formula, symmetry, theory, result
LiTbSe2, R-3m, r2SCAN meta-GGA, "root mean square atomic displacement (Li, ∥ c, 298 K) 0.189 angstrom; Li RMS displacement ⊥ c at 298 K 0.212 angstrom; root mean square atomic displacement (Tb, ∥ c, 298 K) 0.110 angstrom; Tb RMS displacement ⊥ c at 298 K 0.086 angstrom; root mean square atomic displacement (Se, ∥ c, 298 K) 0.097 angstrom; Se RMS displacement ⊥ c at 298 K 0.094 angstrom"
rutile-type RuO2, -, r2SCAN meta-GGA, "root mean square atomic displacement (Ru, ∥ c, 298 K) 0.044 angstrom; Ru RMS displacement ⊥ c at 298 K 0.050 angstrom; root mean square atomic displacement (O, ∥ c, 298 K) 0.058 angstrom; O RMS displacement ⊥ c at 298 K 0.068 angstrom"
BaSm2NiO5, Immm, r2SCAN+U, "u_rms(Ni) along a at 298 K 0.052 angstrom; root-mean-square displacement of nickel atoms along b at 298 K 0.092 angstrom; root mean square atomic displacement (Ni, ∥ c, 298 K) 0.079 angstrom; u_rms(O) along a at 298 K 0.086 angstrom; root-mean-square displacement of oxygen atoms along b at 298 K 0.101 angstrom; root mean square atomic displacement (O, ∥ c, 298 K) 0.084 angstrom"
LaTiSbO6, P312, r2SCAN meta-GGA, "root mean square atomic displacement (O, ∥ c, 298 K) 0.090 angstrom; O RMS displacement ⊥ c at 298 K 0.088 angstrom"
Na6BeS4, P6_3mc, r2SCAN meta-GGA, "root mean square atomic displacement (Na, ∥ c, 298 K) 0.139 angstrom; Na RMS displacement ⊥ c at 298 K 0.131 angstrom; root mean square atomic displacement (Be, ∥ c, 298 K) 0.112 angstrom; Be RMS displacement ⊥ c at 298 K 0.106 angstrom; root mean square atomic displacement (S, ∥ c, 298 K) 0.109 angstrom; S RMS displacement ⊥ c at 298 K 0.104 angstrom"
Li2Mg2Si4O11, P-1, r2SCAN meta-GGA, "u_rms(Si) along a at 298 K 0.068 angstrom; root-mean-square displacement of silicon atoms along b at 298 K 0.071 angstrom; root mean square atomic displacement (Si, ∥ c, 298 K) 0.066 angstrom; u_rms(O) along a at 298 K 0.095 angstrom; root-mean-square displacement of oxygen atoms along b at 298 K 0.092 angstrom; root mean square atomic displacement (O, ∥ c, 298 K) 0.087 angstrom"
SrCuScSe2S, Cmcm, r2SCAN meta-GGA, "u_rms(Sr) along a at 298 K 0.087 angstrom; root-mean-square displacement of strontium atoms along b at 298 K 0.101 angstrom; root mean square atomic displacement (Sr, ∥ c, 298 K) 0.120 angstrom; u_rms(Cu) along a at 298 K 0.115 angstrom; root-mean-square displacement of copper atoms along b at 298 K 0.110 angstrom; root mean square atomic displacement (Cu, ∥ c, 298 K) 0.106 angstrom"
TaVC2, R-3m, r2SCAN meta-GGA, "root mean square atomic displacement (Ta, ∥ c, 298 K) 0.055 angstrom; Ta RMS displacement ⊥ c at 298 K 0.047 angstrom; root mean square atomic displacement (V, ∥ c, 298 K) 0.054 angstrom; V RMS displacement ⊥ c at 298 K 0.064 angstrom; root mean square atomic displacement (C, ∥ c, 298 K) 0.056 angstrom; C RMS displacement ⊥ c at 298 K 0.056 angstrom"
CdBeTe2, Pmc2_1, r2SCAN+rVV10, "u_rms(Cd) along a at 298 K 0.136 angstrom; root-mean-square displacement of cadmium atoms along b at 298 K 0.128 angstrom; root mean square atomic displacement (Cd, ∥ c, 298 K) 0.125 angstrom; u_rms(Be) along a at 298 K 0.124 angstrom; root-mean-square displacement of beryllium atoms along b at 298 K 0.121 angstrom; root mean square atomic displacement (Be, ∥ c, 298 K) 0.115 angstrom"
epsilon-Cu3Sn, Pmmn, r2SCAN meta-GGA, "u_rms(Cu) along a at 298 K 0.091 angstrom; root-mean-square displacement of copper atoms along b at 298 K 0.105 angstrom; root mean square atomic displacement (Cu, ∥ c, 298 K) 0.110 angstrom; u_rms(Sn) along a at 298 K 0.085 angstrom; root-mean-square displacement of tin atoms along b at 298 K 0.081 angstrom; root mean square atomic displacement (Sn, ∥ c, 298 K) 0.088 angstrom"
spiroffite-type Co2Te3O8, -, r2SCAN+U, "u_rms(Co) along a at 298 K 0.094 angstrom; root-mean-square displacement of cobalt atoms along b at 298 K 0.086 angstrom; root mean square atomic displacement (Co, ∥ c, 298 K) 0.085 angstrom; u_rms(Te) along a at 298 K 0.088 angstrom; root-mean-square displacement of tellurium atoms along b at 298 K 0.088 angstrom; root mean square atomic displacement (Te, ∥ c, 298 K) 0.086 angstrom"
Nb5Ga4, P6_3/mcm, r2SCAN meta-GGA, "root mean square atomic displacement (Nb, ∥ c, 298 K) 0.067 angstrom; Nb RMS displacement ⊥ c at 298 K 0.066 angstrom; root mean square atomic displacement (Ga, ∥ c, 298 K) 0.077 angstrom; Ga RMS displacement ⊥ c at 298 K 0.069 angstrom"
Cu2BeSiS4, I-42m, r2SCAN meta-GGA, "root mean square atomic displacement (Cu, ∥ c, 298 K) 0.101 angstrom; Cu RMS displacement ⊥ c at 298 K 0.114 angstrom; root mean square atomic displacement (Be, ∥ c, 298 K) 0.098 angstrom; Be RMS displacement ⊥ c at 298 K 0.096 angstrom; root mean square atomic displacement (Si, ∥ c, 298 K) 0.079 angstrom; Si RMS displacement ⊥ c at 298 K 0.077 angstrom"
Cu2MgGeTe4, I-42m, r2SCAN+rVV10, "root mean square atomic displacement (Cu, ∥ c, 298 K) 0.141 angstrom; Cu RMS displacement ⊥ c at 298 K 0.135 angstrom; root mean square atomic displacement (Mg, ∥ c, 298 K) 0.141 angstrom; Mg RMS displacement ⊥ c at 298 K 0.130 angstrom; root mean square atomic displacement (Ge, ∥ c, 298 K) 0.101 angstrom; Ge RMS displacement ⊥ c at 298 K 0.109 angstrom"
InSiO3, P-31m, r2SCAN meta-GGA, "root mean square atomic displacement (In, ∥ c, 298 K) 0.062 angstrom; In RMS displacement ⊥ c at 298 K 0.073 angstrom; root mean square atomic displacement (Si, ∥ c, 298 K) 0.073 angstrom; Si RMS displacement ⊥ c at 298 K 0.056 angstrom; root mean square atomic displacement (O, ∥ c, 298 K) 0.082 angstrom; O RMS displacement ⊥ c at 298 K 0.067 angstrom"
Ti3SnO8, P2, r2SCAN meta-GGA, "u_rms(Ti) along a at 298 K 0.066 angstrom; root-mean-square displacement of titanium atoms along b at 298 K 0.065 angstrom; root mean square atomic displacement (Ti, ∥ c, 298 K) 0.063 angstrom; u_rms(Sn) along a at 298 K 0.057 angstrom; root-mean-square displacement of tin atoms along b at 298 K 0.059 angstrom; root mean square atomic displacement (Sn, ∥ c, 298 K) 0.055 angstrom"
Mn3(BO3)2, Pnnm, r2SCAN+U, "u_rms(Mn) along a at 298 K 0.082 angstrom; root-mean-square displacement of manganese atoms along b at 298 K 0.080 angstrom; root mean square atomic displacement (Mn, ∥ c, 298 K) 0.093 angstrom; u_rms(B) along a at 298 K 0.069 angstrom; root-mean-square displacement of boron atoms along b at 298 K 0.077 angstrom; root mean square atomic displacement (B, ∥ c, 298 K) 0.078 angstrom"
CaSnV2O8, C2/m, r2SCAN meta-GGA, "u_rms(V) along a at 298 K 0.084 angstrom; root-mean-square displacement of vanadium atoms along b at 298 K 0.070 angstrom; root mean square atomic displacement (V, ∥ c, 298 K) 0.082 angstrom; u_rms(O) along a at 298 K 0.111 angstrom; root-mean-square displacement of oxygen atoms along b at 298 K 0.103 angstrom; root mean square atomic displacement (O, ∥ c, 298 K) 0.102 angstrom"
YTiSbO6, P-31c, r2SCAN meta-GGA, "root mean square atomic displacement (O, ∥ c, 298 K) 0.080 angstrom; O RMS displacement ⊥ c at 298 K 0.076 angstrom"
LaFeAsO, P4/nmm, r2SCAN meta-GGA, "root mean square atomic displacement (O, ∥ c, 298 K) 0.098 angstrom; O RMS displacement ⊥ c at 298 K 0.077 angstrom"
SrRh2B2, Fddd, r2SCAN meta-GGA, "u_rms(B) along a at 298 K 0.090 angstrom; root-mean-square displacement of boron atoms along b at 298 K 0.077 angstrom; root mean square atomic displacement (B, ∥ c, 298 K) 0.077 angstrom"
Ba3MnRu2O9, P-3m1, r2SCAN+U, "root mean square atomic displacement (O, ∥ c, 298 K) 0.085 angstrom; O RMS displacement ⊥ c at 298 K 0.085 angstrom"
AuIn3O6, P-1, r2SCAN meta-GGA, "u_rms(O) along a at 298 K 0.080 angstrom; root-mean-square displacement of oxygen atoms along b at 298 K 0.074 angstrom; root mean square atomic displacement (O, ∥ c, 298 K) 0.080 angstrom"
VO, Pmmn, r2SCAN+U, "u_rms(V) along a at 298 K 0.056 angstrom; root-mean-square displacement of vanadium atoms along b at 298 K 0.059 angstrom; root mean square atomic displacement (V, ∥ c, 298 K) 0.061 angstrom; u_rms(O) along a at 298 K 0.066 angstrom; root-mean-square displacement of oxygen atoms along b at 298 K 0.067 angstrom; root mean square atomic displacement (O, ∥ c, 298 K) 0.068 angstrom"
monoclinic FeNbO4, P2/c, r2SCAN+U, "u_rms(Fe) along a at 298 K 0.066 angstrom; root-mean-square displacement of iron atoms along b at 298 K 0.070 angstrom; root mean square atomic displacement (Fe, ∥ c, 298 K) 0.064 angstrom; u_rms(Nb) along a at 298 K 0.062 angstrom; root-mean-square displacement of niobium atoms along b at 298 K 0.061 angstrom; root mean square atomic displacement (Nb, ∥ c, 298 K) 0.057 angstrom"
delafossite AgInO2, R-3m, r2SCAN meta-GGA, "root mean square atomic displacement (Ag, ∥ c, 298 K) 0.075 angstrom; Ag RMS displacement ⊥ c at 298 K 0.137 angstrom; root mean square atomic displacement (In, ∥ c, 298 K) 0.087 angstrom; In RMS displacement ⊥ c at 298 K 0.069 angstrom; root mean square atomic displacement (O, ∥ c, 298 K) 0.079 angstrom; O RMS displacement ⊥ c at 298 K 0.085 angstrom"
RbSr(CO3)F, P-6m2, r2SCAN meta-GGA, "root mean square atomic displacement (O, ∥ c, 298 K) 0.177 angstrom; O RMS displacement ⊥ c at 298 K 0.097 angstrom; root mean square atomic displacement (F, ∥ c, 298 K) 0.093 angstrom; F RMS displacement ⊥ c at 298 K 0.189 angstrom"
BaIn2P2, P6_3/mmc, r2SCAN+rVV10, "root mean square atomic displacement (Ba, ∥ c, 298 K) 0.105 angstrom; Ba RMS displacement ⊥ c at 298 K 0.094 angstrom; root mean square atomic displacement (In, ∥ c, 298 K) 0.091 angstrom; In RMS displacement ⊥ c at 298 K 0.101 angstrom; root mean square atomic displacement (P, ∥ c, 298 K) 0.097 angstrom; P RMS displacement ⊥ c at 298 K 0.088 angstrom"
Sr5Sn2P6, Pbam, r2SCAN+rVV10, "u_rms(Sr) along a at 298 K 0.099 angstrom; root-mean-square displacement of strontium atoms along b at 298 K 0.097 angstrom; root mean square atomic displacement (Sr, ∥ c, 298 K) 0.103 angstrom; u_rms(Sn) along a at 298 K 0.088 angstrom; root-mean-square displacement of tin atoms along b at 298 K 0.088 angstrom; root mean square atomic displacement (Sn, ∥ c, 298 K) 0.087 angstrom"
Rh2Si, Pnma, r2SCAN meta-GGA, "u_rms(Rh) along a at 298 K 0.069 angstrom; root-mean-square displacement of rhodium atoms along b at 298 K 0.065 angstrom; root mean square atomic displacement (Rh, ∥ c, 298 K) 0.065 angstrom; u_rms(Si) along a at 298 K 0.083 angstrom; root-mean-square displacement of silicon atoms along b at 298 K 0.067 angstrom; root mean square atomic displacement (Si, ∥ c, 298 K) 0.071 angstrom"
CdO, R3m, r2SCAN meta-GGA, "root mean square atomic displacement (Cd, ∥ c, 298 K) 0.135 angstrom; Cd RMS displacement ⊥ c at 298 K 0.127 angstrom; root mean square atomic displacement (O, ∥ c, 298 K) 0.133 angstrom; O RMS displacement ⊥ c at 298 K 0.125 angstrom"
Cu2GeSe3, Cc, r2SCAN meta-GGA, "u_rms(Cu) along a at 298 K 0.130 angstrom; root-mean-square displacement of copper atoms along b at 298 K 0.128 angstrom; root mean square atomic displacement (Cu, ∥ c, 298 K) 0.132 angstrom; u_rms(Ge) along a at 298 K 0.095 angstrom; root-mean-square displacement of germanium atoms along b at 298 K 0.097 angstrom; root mean square atomic displacement (Ge, ∥ c, 298 K) 0.100 angstrom"